Simulation summary

## CoSb$_{3}$ skutterudite
PBE+U results
volume of the unit cell (Z = 8): 756.5 Å³

## LuAu2In [Fm-3m]
r2SCAN meta-GGA results
cell volume: 323.8 Å³
number of atoms in the cell: 16

## BaRhSn$_{4}$ [No. 63]
r2SCAN+rVV10 results
unit cell volume (Z = 4): 613.9 Å³

## Lu$_{2}$N$_{2}$S$_{2}$Zr [No. 187]
DFT (PBE) results
cell volume: 127.3 Å³
number of atoms in the cell: 7

## Cl$_{6}$CoTh [No. 14]
r2SCAN+U+rVV10 results
unit cell volume (Z = 8): 1651 Å³

## CoZn3 [I4/mmm]
r2SCAN+rVV10 results
unit-cell volume: 100.4 Å³
number of atoms in the cell: 8

## Br$_{2}$ClIPb$_{2}$ [No. 26]
r2SCAN+rVV10 results
cell volume V: 368.2 Å³
number of formula units Z: 2

## Ag3BiO3 [I41]
r2SCAN meta-GGA results
volume of the conventional unit cell (Z = 16): 1790 Å³

## ClKO$_{3}$ phase II [No. 160]
r2SCAN meta-GGA results
volume of the conventional unit cell (hexagonal axes, Z = 3): 243.2 Å³
volume per atom: 16.21 Å³

## Pb2HfZrO6 [P4/mmm]
SevenNet-0 (machine-learned potential) results
unit cell volume (10 atoms): 146.3 Å³
volume per atom: 14.63 Å³

## AsMo [No. 194]
DFT-LDA results
unit cell volume: 62.50 Å³
number of atoms in the cell: 4

## YMnCoC2 [I-4m2]
r2SCAN meta-GGA results
unit-cell volume: 114.3 Å³
number of formula units Z: 2